First-principles data

r²SCAN+rVV10 predicts that trigonal ordered Cs₀.₅K₀.₅SnBi (No. 156) has a volume per atom of 40.2 Å3/atom.

HSE06 predicts that rhombohedral NiCu₅ (No. 155) has a volume per atom of 11.7 Å3/atom.

r²SCAN predicts that rhombohedral HfMo₂Be₉ (No. 166) has a volume per atom of 10.2 Å3/atom.

MACE-MPA-0 (machine-learned potential) gives tetragonal Ti₄TaCo₃ (No. 123) a volume per atom of 14.3 Å3/atom.